Simulation summary

formula  symmetry  system  theory  result
orthorhombic BaSrCuGeSi2  Fmmm, No. 69  -  r²SCAN  EFG Vzz (Ba) -4.63 ×10²¹ V/m²; Ba quadrupolar asymmetry parameter ηQ 0.85; Ba quadrupolar coupling constant CQ (absolute value) 26.4 MHz; highest-frequency Ba NQR line 14.7 MHz; EFG Vzz (Sr) -1.88 ×10²¹ V/m²; Sr quadrupolar asymmetry parameter ηQ 0.47
Ag2MgSiSe4  I-42m  -  r2SCAN+rVV10 and r2SCAN  electron Fröhlich coupling constant 0.362; electron polaron binding energy 12 meV; electron-polaron mass m_pol 0.18 m₀; mean LO phonon frequency ωLO 33 meV
orthorhombic Sc3AsO7  C222_1, No. 20  -  r²SCAN  modulus of rigidity (G) 109 GPa; Young's modulus 273 GPa; Poisson's ratio ν 0.26; density 4.57 g/cc; bulk modulus 184 GPa; elastic anisotropy index Aᵁ 0.45
tetragonal ordered VW0.5Mo0.5  P4/mmm, No. 123  -  r²SCAN  reflectivity at 450 nm 57 %; reflectivity at 550 nm 58 %; reflectivity at 633 nm 58 %; reflectivity at 650 nm 59 %
monoclinic SrGa2Ge2O8  P2_1/c, No. 14  substitutional Li on the Sr site (Li_Sr)  r2SCAN with HSE06 band edges  zero-phonon transition energy for electron capture by the q = 0 defect 3.53 eV; relaxation energy E_rel (electron capture, initial charge 0) 1.22 eV; mean phonon energy of the q → q − 1 electron-capture transition with q = 0 61 meV; lower limit on the Huang–Rhys factor for electron capture by a center of charge 0 20.0; classical CC-diagram barrier to nonradiative electron trapping by a defect of charge 0 1.10 eV; vertical emission energy for radiative electron capture by the 0 state 2.32 eV
α-UOF4  -  (11-20)-oriented surface, top layer 2 F, then F, from the bulk band edges  HSE06  surface EA 6.1 eV
SrLuCuS3  Cmcm  -  r²SCAN  B/G ratio 2.59; vl 4.15 km s⁻¹; transverse elastic wave velocity vt 2.10 km s⁻¹; average speed of sound 2.35 km s⁻¹; θD 254 K; amorphous limit of the lattice thermal conductivity 0.61 W m-1 K-1
triclinic C20H20I3N4O2Re  P-1, No. 2  -  r2SCAN+rVV10  elastic modulus c45 -1.5 GPa; elastic modulus c46 -0.4 GPa; elastic modulus c56 2.4 GPa